First-principles data

## Dy2Ni3Si5 in Ibam
r²SCAN results
elastic constant (C44): 100 GPa
elastic constant (C55): 86.5 GPa
elastic constant (C66): 108 GPa

## ZnMn3O10 in P1
r2SCAN+U+rVV10 results
elastic constant (C44): 5.5 GPa
elastic constant (C66): 83.6 GPa
elastic constant (C14): 0.2 GPa

## Ca4MgB3N6 in Im-3m
r²SCAN results
elastic constant (C11): 147 GPa
elastic constant (C12): 74.4 GPa
elastic constant (C44): 48.8 GPa

## Na3Pr(BO3)2 in P21/c
r²SCAN results
elastic constant (C44): 33.7 GPa
elastic constant (C55): 26.4 GPa
elastic constant (C66): 19.1 GPa
elastic constant (C15): -14.6 GPa
elastic constant (C25): -4.4 GPa
elastic constant (C35): -7.2 GPa

## CaBi2TiO6 in R3
r²SCAN results
elastic constant (C11): 166 GPa
elastic constant (C12): 125 GPa
elastic constant (C13): 36.7 GPa
elastic constant (C33): 93.2 GPa
elastic constant (C44): 30.4 GPa
elastic constant (C14): 6.4 GPa

## YFeRuP2 in I-4m2
r²SCAN results
elastic constant (C11): 339 GPa
elastic constant (C12): 126 GPa
elastic constant (C13): 90.9 GPa
elastic constant (C33): 210 GPa
elastic constant (C44): 108 GPa
elastic constant (C66): 148 GPa

## Ba2RhPtGa in P4/nmm
r²SCAN results
elastic constant (C11): 83.8 GPa
elastic constant (C12): 35.7 GPa
elastic constant (C13): 24.2 GPa
elastic constant (C33): 51.8 GPa
elastic constant (C44): 10.6 GPa
elastic constant (C66): 34.2 GPa

## MnZrTe3 in P21/m
r2SCAN+rVV10 results
elastic constant (C46): 0.6 GPa

## HoAuGe in P63mc
r²SCAN results
elastic constant (C11): 189 GPa
elastic constant (C12): 102 GPa
elastic constant (C13): 65.9 GPa
elastic constant (C33): 133 GPa
elastic constant (C44): 62.0 GPa

## Ru2ZrGa in Fm-3m
r²SCAN results
elastic constant (C11): 304 GPa
elastic constant (C12): 155 GPa
elastic constant (C44): 81.4 GPa

## BaVN2 in Cmce
r²SCAN results
elastic constant (C11): 173 GPa
elastic constant (C12): 59.1 GPa
elastic constant (C13): 46.5 GPa
elastic constant (C22): 134 GPa
elastic constant (C23): 72.0 GPa
elastic constant (C33): 189 GPa

## La4Ni2N in C2/m
r²SCAN results
elastic constant (C44): 17.1 GPa
elastic constant (C55): 25.7 GPa
elastic constant (C66): 14.3 GPa
elastic constant (C15): -4.0 GPa
elastic constant (C25): -9.5 GPa
elastic constant (C35): 2.3 GPa

## AgAu2F12 in P-1
r2SCAN+rVV10 results
elastic constant (C24): 1.7 GPa
elastic constant (C25): -1.0 GPa
elastic constant (C26): -0.3 GPa
elastic constant (C34): 3.3 GPa
elastic constant (C35): 0.2 GPa
elastic constant (C36): -3.5 GPa

## Ti4TaNb2 in P-1
r²SCAN results
elastic constant (C11): 211 GPa
elastic constant (C12): 99.6 GPa
elastic constant (C13): 93.2 GPa
elastic constant (C22): 185 GPa
elastic constant (C23): 129 GPa
elastic constant (C33): 194 GPa

## C12H8Br2CoN4 in P-1
r2SCAN+rVV10 results
elastic constant (C24): 1.2 GPa
elastic constant (C25): -1.2 GPa
elastic constant (C26): -0.5 GPa
elastic constant (C34): 1.7 GPa
elastic constant (C35): -6.2 GPa
elastic constant (C36): -0.1 GPa

## AlSiP3 in Pnma
r²SCAN results
elastic constant (C11): 205 GPa
elastic constant (C12): 40.2 GPa
elastic constant (C13): 53.2 GPa
elastic constant (C22): 211 GPa
elastic constant (C23): 40.1 GPa
elastic constant (C33): 150 GPa

## Ba2Pt4ZnGa3 in P-4m2
r²SCAN results
elastic constant (C11): 135 GPa
elastic constant (C12): 55.6 GPa
elastic constant (C13): 83.4 GPa
elastic constant (C33): 121 GPa
elastic constant (C44): 32.9 GPa
elastic constant (C66): 3.4 GPa

## Sr4FeNbO8 in Cmmm
r2SCAN+U results
elastic constant (C44): 60.1 GPa
elastic constant (C55): 84.8 GPa
elastic constant (C66): 68.6 GPa

## CaLa2Ni2 in Cmmm
r²SCAN results
elastic constant (C44): 10.7 GPa
elastic constant (C55): 11.3 GPa
elastic constant (C66): 19.3 GPa

## Nb2RuPd in P4/mmm
r²SCAN results
elastic constant (C11): 311 GPa
elastic constant (C12): 132 GPa
elastic constant (C13): 174 GPa
elastic constant (C33): 331 GPa
elastic constant (C44): 96.0 GPa
elastic constant (C66): 36.9 GPa

## ZnH4C4O4 in C2
r²SCAN results
elastic constant (C44): 12.2 GPa
elastic constant (C55): 20.4 GPa
elastic constant (C66): 21.6 GPa
elastic constant (C15): 22.3 GPa
elastic constant (C25): 2.9 GPa
elastic constant (C35): 16.0 GPa

## Ni4Al in I4/m
r²SCAN results
elastic constant (C16): -41.3 GPa

## CaSc3S4 in Cmmm
r²SCAN results
elastic constant (C11): 165 GPa
elastic constant (C12): 29.3 GPa
elastic constant (C13): 86.0 GPa
elastic constant (C22): 222 GPa
elastic constant (C23): 28.2 GPa
elastic constant (C33): 165 GPa

## Sr2MnTe3 in Pnma
r2SCAN+rVV10 results
elastic constant (C11): 51.6 GPa
elastic constant (C12): 25.3 GPa
elastic constant (C13): 27.8 GPa
elastic constant (C22): 65.7 GPa
elastic constant (C23): 21.6 GPa
elastic constant (C33): 58.7 GPa